Computed values

With r2SCAN with hybrid band edges, we obtain for the 4H-SiC/HfxGe1−xO2 (x = 0.6) interface (remark: a learned potential made the glass) a hole barrier of 2.455 eV.